Computed values

## AlIn3P4 (aluminum indium phosphide) [Cm, no. 8]
PET-OMAD-S (machine-learned potential) results
mean linear thermal expansion coefficient at 300 K: 3.829 10⁻⁶/K
mean Grüneisen parameter at 300 K: 0.515
heat capacity at constant pressure at 300 K: 178.00 J/(mol K)
entropy at 298.15 K: 240.56 J/(mol K)

## La-Al-Bi compound La14AlBi [P4/mmm, no. 123]
r2SCAN results
energy above hull: 43 meV/atom
cohesive energy: 4.00 eV/atom
states at Fermi level: 0.92 per eV per atom
unenhanced Sommerfeld coefficient: 34.7 mJ/(mol K²)
density: 6.52 g/cm³
formation energy with spin-orbit coupling: -0.187 eV/atom

## La5Sn2O12 (lanthanum tin oxide) [C2/m, no. 12]
r2SCAN results
energy above hull: 64 meV/atom
cohesive energy: 6.20 eV/atom
states at Fermi level: 0.52 per eV per atom
unenhanced Sommerfeld coefficient: 23.0 mJ/(mol K²)
density: 6.19 g/cm³
formation energy with spin-orbit coupling: -3.029 eV/atom

## Cr2CoGe (chromium cobalt germanide) [F-43m, no. 216]
PBEsol+DMFT results
electronic heat capacity coefficient γ: 33.416 mJ/(mol K²)